compound, space group, theory, result
CsMo6Te7, "R-3, #148", r²SCAN, volume 28.9 Å³/atom
RhAl2, "I4/mmm, #139", r²SCAN, unscreened plasma energy of free electrons 4.65 eV; least unscreened plasma energy over polarisations 4.16 eV; lowest plasmon 1.05 eV; interband onset 0.98 eV; width of clear window above plasmon 0.00 eV; sunlight absorbed by an opaque piece 55 %
orthorhombic lutetium tungstate, -, r2SCANh, magnetic moment 0.00 μB/atom
Lu2MoO6, "I-42m, #121", r²SCAN, electron effective mass 2.90 m_e